DFT results

At the HISS level, CsCuNpS<sub>3</sub> (space group No. 63) (+3% uniaxial strain along [010]) shows a largest single-site spin moment (m<sub>max</sub>) of 2.898 μ_B. According to r2SCAN + SOC, Co<sub>5</sub>Hf<sub>4</sub>Sc (space group No. 123) has an anisotropy constant K of 1.11 MJ/m³, a MCA energy of 0.22 meV per magnetic atom, a μ₀H_a of 9.4 T, a dimensionless magnetic hardness (κ) of 3.98, an upper limit of the energy product of 18 kJ/m³ and a net spin magnetization of 0.30 T.